r²SCAN run on LaRhSn (P-62m) finished: resistivity rise at 300 K = 0.35 % per K, resistivity at 77 K = 23 μΩ cm, resistivity of 8nm wire along best of three axes at 300 K = 110 μΩ cm, current weighted mean free path at 300 K = 2.3 nm, Drude lifetime at 300 K = 5.7 fs, electronic thermal conductivity by Wiedemann Franz at 300 K = 6.3 W/(m K)
r²SCAN run on HgSb2 (P-3m1) finished: resistivity rise at 300 K = 0.34 % per K, resistivity at 77 K = 8.0 μΩ cm, resistivity of 8nm wire along best of three axes at 300 K = 49 μΩ cm, current weighted mean free path at 300 K = 5.9 nm, Drude lifetime at 300 K = 5.4 fs, electronic thermal conductivity by Wiedemann Franz at 300 K = 21 W/(m K)
PBEsol+SOC run on ZrPtGa (P-62c) finished: resistivity rise at 300 K = 0.35 % per K, resistivity at 77 K = 32 μΩ cm, resistivity of 8nm wire along best of three axes at 300 K = 90 μΩ cm, current weighted mean free path at 300 K = 3.0 nm, Drude lifetime at 300 K = 12 fs, electronic thermal conductivity by Wiedemann Franz at 300 K = 4.3 W/(m K)
r²SCAN run on C54 TiSi2 (Fddd) finished: resistivity rise at 300 K = 0.42 % per K, resistivity at 77 K = 0.73 μΩ cm, resistivity of 8nm wire along best of three axes at 300 K = 22 μΩ cm, current weighted mean free path at 300 K = 12 nm, Drude lifetime at 300 K = 15 fs, electronic thermal conductivity by Wiedemann Franz at 300 K = 66 W/(m K)
PBEsol+SOC run on Y2VIr3 (R-3m) finished: resistivity rise at 300 K = 0.37 % per K, resistivity at 77 K = 3.5 μΩ cm, resistivity of 8nm wire along best of three axes at 300 K = 27 μΩ cm, current weighted mean free path at 300 K = 5.6 nm, Drude lifetime at 300 K = 12 fs, electronic thermal conductivity by Wiedemann Franz at 300 K = 31 W/(m K)
r²SCAN run on PdSb2 (palladium diantimonide) (Pa-3) finished: resistivity rise at 300 K = 0.35 % per K, resistivity at 77 K = 6.6 μΩ cm, resistivity of 8nm wire along best of three axes at 300 K = 75 μΩ cm, current weighted mean free path at 300 K = 12 nm, Drude lifetime at 300 K = 16 fs, electronic thermal conductivity by Wiedemann Franz at 300 K = 21 W/(m K)
r²SCAN run on ZrNi2Al5 (I4/mmm) finished: resistivity rise at 300 K = 0.39 % per K, resistivity at 77 K = 1.6 μΩ cm, resistivity of 8nm wire along best of three axes at 300 K = 26 μΩ cm, current weighted mean free path at 300 K = 14 nm, Drude lifetime at 300 K = 20 fs, electronic thermal conductivity by Wiedemann Franz at 300 K = 52 W/(m K)
r²SCAN run on SrAuIn3 (I4mm) finished: resistivity rise at 300 K = 0.34 % per K, resistivity at 77 K = 3.3 μΩ cm, resistivity of 8nm wire along best of three axes at 300 K = 30 μΩ cm, current weighted mean free path at 300 K = 9.9 nm, Drude lifetime at 300 K = 9.8 fs, electronic thermal conductivity by Wiedemann Franz at 300 K = 48 W/(m K)
PBEsol+SOC run on NiAs-type IrSb finished: resistivity rise at 300 K = 0.34 % per K, resistivity at 77 K = 6.2 μΩ cm, resistivity of 8nm wire along best of three axes at 300 K = 37 μΩ cm, current weighted mean free path at 300 K = 3.8 nm, Drude lifetime at 300 K = 4.5 fs, electronic thermal conductivity by Wiedemann Franz at 300 K = 26 W/(m K)
r²SCAN run on NdCoSi2 (Cmcm) finished: resistivity rise at 300 K = 0.37 % per K, resistivity at 77 K = 5.5 μΩ cm, resistivity of 8nm wire along best of three axes at 300 K = 29 μΩ cm, current weighted mean free path at 300 K = 4.2 nm, Drude lifetime at 300 K = 7.3 fs, electronic thermal conductivity by Wiedemann Franz at 300 K = 21 W/(m K)
r²SCAN run on Ca3Ga5 (Cmcm) finished: resistivity rise at 300 K = 0.36 % per K, resistivity at 77 K = 5.3 μΩ cm, resistivity of 8nm wire along best of three axes at 300 K = 33 μΩ cm, current weighted mean free path at 300 K = 10 nm, Drude lifetime at 300 K = 17 fs, electronic thermal conductivity by Wiedemann Franz at 300 K = 22 W/(m K)
r²SCAN run on Ni2Si (dinickel silicide) (P-62m) finished: resistivity rise at 300 K = 0.38 % per K, resistivity at 77 K = 1.8 μΩ cm, resistivity of 8nm wire along best of three axes at 300 K = 23 μΩ cm, current weighted mean free path at 300 K = 12 nm, Drude lifetime at 300 K = 22 fs, electronic thermal conductivity by Wiedemann Franz at 300 K = 54 W/(m K)
r²SCAN run on Zr5Ni4Al (P4/m) finished: resistivity rise at 300 K = 0.35 % per K, resistivity at 77 K = 14 μΩ cm, resistivity of 8nm wire along best of three axes at 300 K = 60 μΩ cm, current weighted mean free path at 300 K = 3.1 nm, Drude lifetime at 300 K = 8.7 fs, electronic thermal conductivity by Wiedemann Franz at 300 K = 9.5 W/(m K)
r²SCAN run on ZrCu2P2 (P-3m1) finished: resistivity rise at 300 K = 0.39 % per K, resistivity at 77 K = 2.7 μΩ cm, resistivity of 8nm wire along best of three axes at 300 K = 47 μΩ cm, current weighted mean free path at 300 K = 20 nm, Drude lifetime at 300 K = 30 fs, electronic thermal conductivity by Wiedemann Franz at 300 K = 33 W/(m K)
PBEsol+SOC run on ZrTa2Al4 (I4/mmm) finished: resistivity rise at 300 K = 0.37 % per K, resistivity at 77 K = 7.2 μΩ cm, current weighted mean free path at 300 K = 15 nm, Drude lifetime at 300 K = 33 fs, electronic thermal conductivity by Wiedemann Franz at 300 K = 15 W/(m K), plasma energy = 1.8 eV
r²SCAN run on Y8Si11 (Imm2) finished: resistivity rise at 300 K = 0.38 % per K, resistivity at 77 K = 7.1 μΩ cm, resistivity of 8nm wire along best of three axes at 300 K = 49 μΩ cm, current weighted mean free path at 300 K = 5.6 nm, Drude lifetime at 300 K = 12 fs, electronic thermal conductivity by Wiedemann Franz at 300 K = 13 W/(m K)
r²SCAN run on L12 ZrPt3 finished: resistivity rise at 300 K = 0.36 % per K, resistivity at 77 K = 1.9 μΩ cm, resistivity of 8nm wire along best of three axes at 300 K = 44 μΩ cm, current weighted mean free path at 300 K = 94 nm, Drude lifetime at 300 K = 81 fs, electronic thermal conductivity by Wiedemann Franz at 300 K = 66 W/(m K)
r²SCAN run on BaZnGa6 (P4/mmm) finished: resistivity rise at 300 K = 0.35 % per K, resistivity at 77 K = 3.9 μΩ cm, resistivity of 8nm wire along best of three axes at 300 K = 32 μΩ cm, current weighted mean free path at 300 K = 9.3 nm, Drude lifetime at 300 K = 8.7 fs, electronic thermal conductivity by Wiedemann Franz at 300 K = 37 W/(m K)